Calculated properties

With HSE06, we obtain for Zn16AsS15 [I-43m] a total spin moment per formula unit of 0.00 μB.

Calculations on Sr2Mn2FeCuP4 [Pccm] with r2SCAN yield a net moment of 0.00 μB per formula unit.

Calculations on GdSI [Pmmn] with r2SCAN+rVV10 yield a magnetic moment of 0.00 μB per formula unit.

With r2SCAN+rVV10, we obtain for 1T-LiTiSe2 (remark: the magnetic order is undecided) a magnetic moment per formula unit of 0.99 μB.

With r2SCAN+D3, we obtain for lithium aluminum ditelluride (LiAlTe2) [R3m] a net magnetic moment of 0.00 μB/formula unit.

Calculations on Ba2(AsO4)F [Pbcm] with r2SCAN+rVV10 yield a net magnetic moment of 0.00 μB/formula unit.

With r2SCAN+U, we obtain for CoCrZrO5 [Cc] a total spin moment of 1.00 μB/formula unit.

Calculations on AgClF [P2_1/c] with HSE06 yield a net moment of 0.00 μB/formula unit.

With PBE, we obtain for ε-iron(III) oxide-hydroxide [Pmn2_1] a total spin moment per formula unit of 0.00 μB.

Calculations on Hf2Ti7C6 [R-3] with r2SCAN yield a net moment of 0.00 μB per formula unit.

With r2SCAN, we obtain for KRhSn [P2_13] a total magnetic moment per formula unit of 0.00 μB.

Calculations on TiNi2Si2 [I4/mmm] with r2SCAN yield a magnetic moment of 0.36 μB per formula unit.